At the r2SCAN level, In₂AgBa₂ (C2/m, No. 12) shows a unit-cell volume of 655.8 Å³, a number of atoms in the cell of 20 and a volume per atom of 32.79 Å³.
At the PBEsol level, SnSiNi₆Ge₄ (P6/mmm, No. 191) shows a unit-cell volume (12 atoms) of 168.9 Å³.
According to r2SCAN, CuYBC (P4/nmm, No. 129) has a unit-cell volume (8 atoms) of 100.8 Å³ and a volume per atom of 12.60 Å³.
At the SevenNet-0 (machine-learned potential) level, Sr2Ag2Se3 (C2/m) shows a unit-cell volume (28 atoms) of 736.9 Å³.
According to r2SCAN+rVV10, BiPbK (Imm2, No. 44) has a unit-cell volume of 427.7 Å³ and a number of atoms in the cell of 12.
At the r2SCAN level, NbScSi₂ (P2₁/m, No. 11) shows a unit-cell volume of 130.7 Å³, a number of atoms in the cell of 8 and a volume per atom of 16.34 Å³.
At the rev-vdW-DF2 level, cubic GaAs shows a unit-cell volume (8 atoms) of 190.4 Å³ and a volume per atom of 23.80 Å³.
According to MACE-MPA-0 (machine-learned potential), ZnO (P6₃mc, No. 186) has a unit-cell volume (Z = 4) of 99.36 Å³.